{"compound": "β-calcium nitride (Ca3N2)", "method": "r2SCAN, quasi-harmonic to first order, at constant pressure", "heat capacity at constant pressure at 300 K (r2SCAN) [J/(mol K)]": 108.5, "observed": "Ca3N2 (Ia-3): heat capacity 113 J/(mol K) (single crystal, 298 K)"}
{"compound": "SmTeBr", "space_group": "Pnma", "method": "r2SCAN, quasi-harmonic to first order, at constant pressure, with the electrons' part, if any", "heat capacity at constant pressure at 300 K (r2SCAN) [J/(mol K)]": 75.3}
{"compound": "Zn15Cd2Tm2", "space_group": "R-3m", "method": "r2SCAN, quasi-harmonic to first order, at constant pressure, with the electrons' part, if any", "heat capacity at constant pressure at 300 K (r2SCAN) [J/(mol K)]": 477}
{"compound": "M-fergusonite samarium niobate (SmNbO4)", "method": "r2SCAN, quasi-harmonic to first order, at constant pressure, with the electrons' part, if any", "heat capacity at constant pressure at 300 K (r2SCAN) [J/(mol K)]": 117.0}
{"compound": "LiBO2 (lithium metaborate)", "space_group": "Pna21", "method": "r2SCAN, quasi-harmonic to first order, at constant pressure, with the electrons' part, if any", "heat capacity at constant pressure at 300 K (r2SCAN) [J/(mol K)]": 54.4, "observed": "LiBO2 (P21/c): heat capacity 59.8 J/(mol K) (298.15 K)"}
{"compound": "MnP2O6 (manganese(II) metaphosphate)", "space_group": "I-42m", "method": "r2SCAN, quasi-harmonic to first order, at constant pressure", "heat capacity at constant pressure at 300 K (r2SCAN) [J/(mol K)]": 144.0}
{"compound": "behierite (tantalum borate) (TaBO4)", "method": "r2SCAN, quasi-harmonic to first order, at constant pressure", "heat capacity at constant pressure at 300 K (r2SCAN) [J/(mol K)]": 89.4}
{"compound": "Hf2Zr3Ir3N", "space_group": "P63/mcm", "method": "r2SCAN, quasi-harmonic to first order, at constant pressure, with the electrons' part, if any", "heat capacity at constant pressure at 300 K (r2SCAN) [J/(mol K)]": 218.7}